Computed values

HfZrRu2 (P4/mmm); r²SCAN; volume of the unit cell (4 atoms): 68.32 Å³; volume per atom: 17.08 Å³
RuPdSi₂ (P2₁); PET-OMAD-S (machine-learned potential); volume of the unit cell: 104.7 Å³; number of atoms in the cell: 8
Ti₂HfMoSi₄ (Pmm2); PBE; volume of the unit cell: 125.2 Å³; number of formula units Z: 1
Y₃Mg₃PdCuAg (P6̄); r²SCAN; volume of the unit cell (9 atoms): 199.4 Å³
Zr₂IrAs (P2₁/m); r²SCAN; volume of the unit cell (8 atoms): 153.2 Å³
SbBN₂ (P6̄m2); LDA; volume of the unit cell: 47.34 Å³; number of atoms in the cell: 4
TiNbB₂ (Amm2); r2SCAN+rVV10; volume of the unit cell (8 atoms): 87.52 Å³
K₃GdF₆ (P2₁/c); r2SCANh; volume of the unit cell (20 atoms): 377.0 Å³; volume per atom: 18.85 Å³
half-Heusler NbRuSb (F-43m); r²SCAN; volume of the unit cell (12 atoms): 233.9 Å³; volume per atom: 19.49 Å³
HfNbCN (P4/mmm); rev-vdW-DF2; volume of the unit cell: 46.02 Å³; number of formula units Z: 1
ordered NaBr₀.₇₅Cl₀.₂₅ (Pm3̄m); rev-vdW-DF2; volume of the unit cell: 201.3 Å³; number of atoms in the cell: 8; volume per atom: 25.16 Å³
SrO₂ (Cmcm); PBEsol; volume of the unit cell (Z = 4): 205.6 Å³
ordered LiTa₀.₅Nb₀.₅O₃ (Amm2); PBE; volume of the unit cell (20 atoms): 287.4 Å³; volume per atom: 14.37 Å³
VMo₂W₃ (P4/mmm); rev-vdW-DF2; volume of the unit cell: 92.51 Å³; number of atoms in the cell: 6
Mo2Se3Te (C2/m); rVV10; volume of the unit cell: 543.8 Å³; number of formula units Z: 4; volume per atom: 22.66 Å³
MoWO5 (I4mm); PET-OMat-S (machine-learned potential); volume of the unit cell: 261.4 Å³; number of formula units Z: 2
Bi₂SiSe₄ (R3m); r2SCAN+rVV10; volume of the unit cell (hexagonal axes): 556.9 Å³; number of formula units Z: 3
C₁₂H₉FN₂O (Cc); r2SCAN+rVV10; volume of the unit cell (Z = 4): 976.0 Å³
Co₅Ge₃ (Cmmm); PBEsol; volume of the unit cell: 180.2 Å³; number of atoms in the cell: 16; volume per atom: 11.26 Å³
AuSi4 (Ccce); MS-PBEl; volume of the unit cell (Z = 4): 317.4 Å³
Li6Si2O7 (P-421m); r²SCAN; volume of the unit cell: 285.9 Å³; number of formula units Z: 2; volume per atom: 9.530 Å³
CuCrO₂ (R3̄m); r²SCAN; volume of the unit cell (hexagonal axes, 12 atoms): 129.8 Å³
In₅Al₂P₂As₅ (R3m); GFN1-xTB (tight binding); volume of the unit cell (hexagonal axes): 1066 Å³; number of formula units Z: 3
α-ThSi2-type LaSi₂; r²SCAN; volume of the unit cell (Z = 4): 262.0 Å³